Sr$_2$Hf$_3$S$_8$ [C2/m]; DFT (LDA); volume of the conventional unit cell: 624.3 Å³; number of formula units Z: 2
Mg$_2$NiSi [P6$_3$/mmc]; r²SCAN+rVV10; volume of the conventional unit cell (8 atoms): 123.8 Å³